DFT results

MoAgO₃F in P2₁/m was studied in DFT-r2SCAN, where its conduction-band effective mass at 3° from the a axis equals 0.92 m_e, its electron effective mass m_e* along the b direction equals 2.5 m_e and its effective electron mass at 3° to the ab-plane normal equals 8.5 m_e.
Within DFT-PBEsol, MoSn4 in I-42m is found to have a density of states N(E) averaged over approximately E_F ± 0.4 eV of 0.592 states/eV per atom.
Zn₁₀Cu₂Ca in Fmmm was studied in DFT-r2SCAN, where its elastic tensor component C11 equals 142 GPa, its elastic tensor component C12 equals 60.2 GPa, its elastic tensor component C13 equals 61.0 GPa, its elastic tensor component C22 equals 137 GPa, its elastic tensor component C23 equals 69.2 GPa and its elastic tensor component C33 equals 142 GPa.
Within r²SCAN+rVV10, P₄S₁₀ in P1̄ is found to have a shear elastic modulus of 5.8 GPa, a modulus of elasticity in tension of 14.7 GPa, a Poisson ratio of 0.26, a density of 2.11 g/cm³, a bulk modulus (K) of 10.2 GPa and an A^U of 1.3. Experimentally, it has a density of 2.08 g/cm³.
Within DFT-r2SCAN, orthorhombic Mo₃Y₂O₁₂ in Pbcn (remark: without LO-TO splitting) is found to have a top zone-centre optical mode of 992 cm⁻¹.
Within r²SCAN+U, Ni₅Ba₆O₁₅ in R32 is found to have a spin splitting between the valence band edges of 0.02 eV and a conduction band edge splitting ΔE_c between spin channels of 0.00 eV.
Within DFT-HSE06, Bi₄Zn₂Sr₂CaBa in Cm is found to have a density of 6.409 g/cm³, a ⟨d_NN⟩ of 3.047 Å, a unit-cell parameter a of 17.81 Å, a b-axis length of 4.782 Å, a c of 8.044 Å and a β (conventional cell) of 93.35 degrees.
Within r²SCAN+U+rVV10, NiAg₂Br₆ in P2₁/c is found to have an atomic volume of 26.1 Å^3/atom.
half-Heusler ScAuSn in F-43m was studied in DFT-r2SCAN, where its effective mass of electrons equals 0.54 m_e.
Al₂Ag₂Sr in I4/mmm was studied in PET-MAD-S 1.6 (machine-learned potential), where its E_f equals -0.25 eV/atom.
FeNb₄Si in P4/mcc was studied in DFT-r2SCAN, where its magnetic moment per atom equals 0.00 μB/atom.
SnHgCu₂Te₂S₂ in Fmm2 was studied in r²SCAN with spin–orbit coupling (remark: The undoped crystal's own electrons and holes change the coefficient by 10 μV/K or more up to 10²⁰ per cm³ at 300 K, up to 10²⁰ at 600 K and up to 10²¹ at 900 K, and the second set's often at heavier doping and lower temperature too. Those values, of which some even have their sign reversed, hang on the overlap, and on giving electrons and holes the same relaxation time. r2SCAN can close a real gap. HSE06 gives these bands a gap of 0.23 eV), where its intrinsic a-axis thermopower at 300 K equals -32 uV/K, its intrinsic a-axis thermopower at 600 K equals -57 uV/K, its intrinsic a-axis thermopower at 900 K equals -66 uV/K, its intrinsic b-axis thermopower at 300 K equals 35 uV/K, its intrinsic b-axis thermopower at 600 K equals 41 uV/K and its intrinsic b-axis thermopower at 900 K equals 38 uV/K.
Within DFT-r2SCAN, Al₁₀Si₂O₁₉ in Pm (remark: signs depend on the cell's orientation) is found to have a r33 of -0.78 pm/V, a r42 of 0.24 pm/V, a r53 of 0.22 pm/V, a r31 of 0.19 pm/V, a r13 of -0.16 pm/V and a r62 of -0.10 pm/V.
Within r²SCAN+U, kieserite-type CoSO₄·H₂O (at 300 K) is found to have a frequency at 90% cumulative lattice thermal conductivity for 100 nm grains of 219 cm⁻¹.
Within r²SCAN+rVV10, AgK₂SbS₃(100) in P2₁3 is found to have a surface ionization potential of 4.67 eV.
InAgLa₂ in Fm3̄m was studied in DFT-r2SCAN, where its real part of the relative permittivity at 633 nm equals -0.94 and its imaginary relative permittivity (2nk) at 633 nm equals 18.
AlGa₂P₂As in Imm2 (+1% biaxial strain in the (010) plane) was studied in PET-OMAD-S (machine-learned potential), where its atomic volume equals 21.3 Å^3/atom.
Rb2Te2 in Pbam was studied in r²SCAN+rVV10, where its principal EFG component V_zz at the Rb site equals 3.25 ×10²¹ V/m², its Rb-site field-gradient asymmetry parameter equals 0.70, its unsigned quadrupole coupling constant (QCC) of Rb equals 10.5 MHz, its highest Rb NQR frequency equals 5.66 MHz, its principal EFG component V_zz at the Te site equals 82.4 ×10²¹ V/m² and its Te-site field-gradient asymmetry parameter equals 0.07.
A neutral O monovacancy (V_O) (site 1 of 3) in Ti₃WO₈ in Immm (36-atom cell) was studied in DFT-r2SCAN, where its mean radial shift ⟨Δr⟩ of the defect's first neighbours (negative if inward) equals 0.315 Å and its maximum host-atom displacement Δr_max equals 0.359 Å.
monoclinic As₂Te₃ was studied in BLYP (remark: it relaxed far from the starting structure), where its calculated minimum direct band gap equals 0.47 eV. Experiment gives it a band gap of 1.0 eV (monoclinic, 0 K).
Substitutional Ge on the Ga site paired with substitutional N on the O site (Ge_Ga–N_O) in monoclinic Ga₂O₃ was studied in DFT-HSE06, where its (2+/+) defect level above the top of the valence band equals 1.06 eV, its (2+/+) defect level below the bottom of the conduction band equals 3.12 eV, its (+/0) defect level above the top of the valence band equals 1.76 eV and its donor ionization energy (+/0) equals 2.42 eV.
Within DFT-r2SCAN, IrNiBaGe₂ in I4̄m2 is found to have a perceptual lightness L* of 74, a CIELAB red-green coordinate a* of 9, a CIELAB yellow-blue coordinate b* of 11 and a C* (CIELAB color) of 14.
ZrTa2Mo6 in P-31m was studied in PET-OMat-S (machine-learned potential), where its bulk elastic modulus equals 209 GPa.
Within DFT-r2SCAN, Cu3Al in R-3m is found to have an energy width ΔE of the hyperbolic window of 0.00 eV and a ⟨ε_2^inter⟩ (800–2500 nm) of 21.
Cs2Be2Br3Cl3 in P1 was studied in optPBE-vdW (remark: doubtful), where its harmonic average of the effective mass of holes over crystal directions equals 3.502 m_e.
Al₂TeSe₄ in I4/m was studied in DFT-PBEsol, where its lowest zone-centre optic mode frequency (negative when imaginary) equals 92.72 cm⁻¹, its mean electronic dielectric constant ε_∞ equals 9.591, its average lattice thermal conductivity at 300 K equals 4.399 W/(m·K), its lattice contribution to the thermal conductivity normal to the c axis at 300 K equals 3.802 W/(m·K), its c-axis component of the lattice thermal conductivity tensor at 300 K equals 5.595 W/(m·K) and its directionally averaged lattice thermal conductivity at 300 K without isotope scattering equals 4.520 W/(m·K).
Y₄GeTe₄ in C2/m was studied in r²SCAN+rVV10, where its 400–700 nm absorption cross section per volume of a sphere in water in the small-particle limit equals 12 μm²/μm³ and its 700–1350 nm absorption cross section per volume of a sphere in water in the small-particle limit equals 2.9 μm²/μm³.
C₆H₁₄N₄O₆Zn in P1̄ was studied in r²SCAN+rVV10, where its average QTAIM atomic volume of Zn equals 10.2 Å^3, its average QTAIM atomic volume of C equals 6.4 Å^3, its average QTAIM atomic volume of O equals 15.9 Å^3, its average QTAIM atomic volume of N equals 16.2 Å^3 and its average QTAIM atomic volume of H equals 4.5 Å^3.
The (100) surface of Ni2ZrAl in Fm-3m (ending in ZrAl over 2 Ni) was studied in DFT-r2SCAN, where its electron work function equals 3.82 eV.
Within DFT-r2SCAN, Pt₃Pd₄Rh in Pmm2 is found to have a μ_0M of 0.38 T and a degree of spin polarisation at the Fermi energy of -32 %.
Within r²SCAN+rVV10, (SiO₂)₀.₈₃(CaO)₀.₁₇ glass (remark: a learned potential made the glass; this method failed its lab check; its conductivities tend to be low) is found to have an Allen–Feldman κ at 100 K of 0.449 W/(m·K), an Allen–Feldman κ at 150 K of 0.616 W/(m·K), an Allen–Feldman κ at 200 K of 0.730 W/(m·K), an Allen–Feldman κ at 250 K of 0.812 W/(m·K), an Allen–Feldman κ at 400 K of 0.957 W/(m·K) and an Allen–Feldman κ at 500 K of 1.01 W/(m·K).
Sn₂HgMgAs₄ in I4̄ (at 300 K) was studied in r²SCAN+rVV10, where its grain-interior phonon thermal conductivity parallel to a at 100 nm grain size equals 1.4 W/(m·K), its intragranular κ_lat along the b axis (grain size 100 nm) equals 1.4 W/(m·K) and its intragranular κ_lat along the c axis (grain size 100 nm) equals 1.0 W/(m·K).